Calculated properties

compound  space group  system  theory  remark  hole mass (harmonic mean over directions) [m_e]
AgBiCl4  -  sheet, on the lattice of NaBiCl4  DFT (r2SCAN)  doubtful  1.446
HfSe8Zr3  #38  -  DFT (PBEsol)  doubtful: the gap is so narrow that the bands may be inverted  0.240